Calculated properties

## Ba2InAlO5 in Imma
r²SCAN results
me* along c: 0.30 m0
electron m* (∥ a): 0.32 m0
electron effective mass along b: 0.33 m0

## VSe3 in P21/m
r²SCAN+rVV10 results
electron m* at 2° relative to the a axis: 0.37 m0
electron effective mass along b: 1.2 m0
electron effective mass at 2° from the normal to the ab plane: 18 m0

## WMoS4 in P-6m2
r²SCAN+rVV10 results
me* (∥ ab): 0.50 m0
me* along c: 4.4 m0

## Tl2MnTe3O12 in R-3m
r²SCAN results
me* (∥ ab): 1.4 m0
me* along c: 0.82 m0

## C10H12Cl4MnN2 in P-1
r²SCAN+rVV10 results
electron m* at 13° relative to the a axis: 7.5 m0
effective mass of electrons (13° from the normal to the a–c plane): 20 m0

## Rb2IrF6 in P-3m1
r²SCAN results
me* (∥ ab): 18 m0

## Li4Ca3Si2N6 in C2/m
r²SCAN results
electron effective mass along b: 0.34 m0
electron effective mass at 6° from the normal to the ab plane: 1.2 m0
electron m* at 6° relative to the a axis: 3.1 m0

## Li2CeSmSe4 in P2/m
r²SCAN results
electron effective mass at 10° from [10−1]: 0.54 m0
electron effective mass along b: 0.60 m0
electron effective mass at 13° from [101]: 0.63 m0

## AgAsOSe in P21
r²SCAN results
electron m* at 21° relative to the a axis: 0.56 m0
electron effective mass along b: 0.65 m0
electron effective mass at 10° from [10−1]: 1.6 m0

## PNH2F2 in P21/c
r²SCAN+rVV10 results
me* at 16° from c: 1.0 m0
CB effective mass me* at 16° from the a* direction: 1.5 m0
electron effective mass along b: 3.1 m0

## NaTl2MnBr6 in P-1
r²SCAN+U+rVV10 results
electron m* at 6° relative to the a axis: 1.7 m0
electron effective mass at 19° from [1−1−1]: 3.8 m0
effective mass of electrons (16° from the normal to the a–c plane): 6.8 m0

## C15H8O7S in P-1
r²SCAN+rVV10 results
electron effective mass at 9° from the normal to the ab plane: 1.3 m0
electron m* at 11° relative to the a axis: 2.8 m0
effective mass of electrons (10° from the normal to the a–c plane): 10 m0

## Sr2GaNbO6 in I4/m
r²SCAN results
me* (∥ ab): 2.5 m0
me* along c: 1.3 m0

## C13H16O4 in P-1
r²SCAN+rVV10 results
me* at 2° from c: 5.6 m0
CB effective mass me* at 11° from the a* direction: 34 m0

## LiSr2B5O10 in P21/m
r²SCAN results
effective electron mass m*e (∥ [10−1]): 0.54 m0
electron effective mass along b: 0.70 m0
electron effective mass at 22° from [101]: 0.76 m0

## dravite tourmaline NaMg3Al6Si6O18(BO3)3(OH)4
r²SCAN results
me* (∥ ab): 0.52 m0
me* along c: 0.54 m0

## MgCdSe2 in R3m
r²SCAN+rVV10 results
me* (∥ ab): 0.16 m0
me* along c: 0.18 m0

## K3PmHo2Se6 in C2/m
r²SCAN+rVV10 results
electron effective mass along b: 0.46 m0
electron m* (∥ a): 0.46 m0
electron effective mass perpendicular to the ab plane: 0.72 m0

## C20H24N2O14Rb2 in P-1
r²SCAN+rVV10 results
electron m* (∥ a): 2.1 m0

## Ag2SnSe2S in Cmc21
r²SCAN+rVV10 results
me* along c: 0.063 m0
electron effective mass along b: 0.084 m0
electron m* (∥ a): 0.12 m0

## CsK2CdH5 in I4/mcm
r²SCAN results
me* (∥ ab): 0.60 m0
me* along c: 0.59 m0

## LiGeNbO5 in Pnma
r²SCAN results
electron effective mass along b: 1.5 m0
electron m* (∥ a): 2.5 m0

## LaAuS2 in Pc
r²SCAN+rVV10 results
effective electron mass m*e (∥ [10−1]): 0.44 m0
electron effective mass along b: 0.54 m0
CB effective mass me* at 20° from the a* direction: 0.92 m0

## C26H34Ag2N10O6 in P-1
r²SCAN+rVV10 results
electron m* at 9° relative to the a axis: 2.8 m0
me* at 13° from c: 29 m0

## Sr5Mn5O13 in P4/m
r²SCAN+U results
me* (∥ ab): 6.7 m0
me* along c: 0.30 m0

## Na4B2O5 in C2/c
r²SCAN results
electron effective mass at 6° from the normal to the ab plane: 0.50 m0
effective electron mass m*e (⊥ to that direction): 0.56 m0

## SrCaTc2O8 in I-4
r²SCAN results
me* (∥ ab): 2.2 m0
me* along c: 24 m0

## BaCmCl5 in C2/c
r²SCAN+rVV10 results
electron effective mass at 11° from [10−1]: 43 m0

## CsRb2K(TeO3)2 in P321
r²SCAN results
me* (∥ ab): 0.98 m0
me* along c: 2.3 m0

## Mg5PaN5 in C2/m
r²SCAN results
electron effective mass along b: 0.22 m0
CB effective mass me* at 7° from the a* direction: 0.27 m0
me* at 7° from c: 0.31 m0

## KClF6 in R-3
r²SCAN results
me* (∥ ab): 8.4 m0
me* along c: 4.1 m0

## K3In3OsO8 in R-3m
r²SCAN results
me* (∥ ab): 3.1 m0
me* along c: 44 m0